First-principles data

HSE06+D3(BJ) predicts that tetragonal lutetium oxybromide (space group P4/nmm, No. 129) has a conventional cell volume (Z = 2) of 112.8 Å³.
r²SCAN+rVV10 gives Sr6SbAs2P (space group P21/c) a cell volume V (20 atoms) of 729.8 Å³.
PET-OMat-S (machine-learned potential) predicts that rhombohedral AlGa₄P₂Sb₃ (space group R3m, No. 160) has a unit-cell volume (hexagonal axes, 30 atoms) of 791.0 Å³ and a volume per atom of 26.37 Å³.
r²SCAN+rVV10 gives monoclinic SbSc₅Te₅ (space group C2/m, No. 12) a unit-cell volume (22 atoms) of 594.4 Å³ and a volume per atom of 27.02 Å³.
r²SCAN gives hexagonal CNRe₂W₂ (space group P6̄m2, No. 187) a volume of the unit cell (Z = 1) of 70.80 Å³.
r²SCAN gives monoclinic CrGeHO₄ (space group Pm, No. 6) a cell volume (Z = 1) of 59.57 Å³.
SevenNet-0 (machine-learned potential) predicts that orthorhombic AsO₄P (space group Cmcm, No. 63) has a volume of the conventional unit cell of 304.3 Å³, a number of atoms in the cell of 24 and a volume per atom of 12.68 Å³.
r²SCAN+rVV10 predicts that CsLaTe2Cl (space group P-3m1) has a volume of the conventional unit cell (Z = 2) of 425.2 Å³.
r²SCAN+rVV10 gives LiCu2P2 (space group I4/mmm) a volume of the conventional unit cell of 140.0 Å³ and a number of atoms in the cell of 10.
SevenNet-l3i5 (machine-learned potential) gives Y4Zr (space group I4/m) a cell volume of 302.3 Å³, a number of formula units Z of 2 and a volume per atom of 30.23 Å³.
r²SCAN predicts that BeGaSiN3 (space group C222) has a cell volume V of 222.7 Å³, a number of formula units Z of 4 and a volume per atom of 9.280 Å³.
PET-MAD-S 1.6 (machine-learned potential) gives trigonal CNNb₂Zr₂ (space group P3m1, No. 156) a unit cell volume of 92.78 Å³ and a number of atoms in the cell of 6.